DFT results

AsFInNaO4 [C2/c] by r2SCAN meta-GGA → energy offset between the first and second valence bands 0.02 eV
Br4HgNa2 [Cmmm] by GGA-PBEsol → mean atomic volume 29 Å^3/atom